Calculations on SrHg2GeF6 [Fm-3m] with r2SCAN yield a static dielectric constant used in the polaron calculation of 10.5.